First-principles data

compound; space group; theory; volume at 300 K [Å³/atom]; density at 300 K [g/cm³]; static bulk modulus [GPa]; bulk modulus at 0 K [GPa]; bulk modulus at 300 K [GPa]; heat capacity at constant pressure at 300 K [J/(mol K)]
GaAl₃As₄; P4̄3m, cubic; r2SCAN; 23.01; 4.06; 75; 74; 73; 179.2